{"compound": "orthorhombic CaHf2N3", "space_group": "Immm", "method": "r2SCAN", "elastic stiffness constant C44 [GPa]": 122, "elastic stiffness constant C55 [GPa]": 17.2, "elastic stiffness constant C66 [GPa]": 112}